TaW4Ti (space group Cmm2, orthorhombic) | DFT (PBEsol) | cell volume V (12 atoms): 192.3 Å³
BaYNi2Si2 (space group P4mm) | vdW-DF3-opt2 | cell volume V (Z = 1): 123.2 Å³